Au$_5$Zn$_4$ (#71)
functional: r2SCAN meta-GGA
occupation n_5d per Au atom: 9.8
E$_F$-referenced center of mass of the occupied Au 5d partial DOS: -4.94 eV
occupation n_3d per Zn atom: 10
E$_F$-referenced center of mass of the occupied Zn 3d partial DOS: -7.90 eV

Na$_2$Tl$_2$P$_2$Se$_6$ (#12)
functional: r²SCAN+rVV10
occupation n_6s per Tl atom: 1.9
Tl 6s-band center vs. VBM (occupied states): -4.41 eV
occupation n_6p per Tl atom: 1.0
occupation n_3p per P atom: 3.0
occupation n_4p per Se atom: 4.5
Se 4p-band center vs. VBM (occupied states): -2.07 eV

Cs2K3TlBr6 (C2/m)
functional: r²SCAN+rVV10
occupation n_5p per Cs atom: 6.0
Cs 5p-band center vs. VBM (occupied states): -6.79 eV
occupation n_3p per K atom: 6.0
K 3p-band center vs. VBM (occupied states): -11.96 eV
occupation n_6s per Tl atom: 2.0
Tl 6s-band center vs. VBM (occupied states): -3.32 eV

NiRh$_6$Pt (#123)
functional: r2SCAN meta-GGA
occupation n_3d per Ni atom: 8.7
E$_F$-referenced center of mass of the occupied Ni 3d partial DOS: -2.29 eV
occupation n_4d per Rh atom: 8.2
E$_F$-referenced center of mass of the occupied Rh 4d partial DOS: -2.97 eV
occupation n_5d per Pt atom: 8.8
E$_F$-referenced center of mass of the occupied Pt 5d partial DOS: -3.92 eV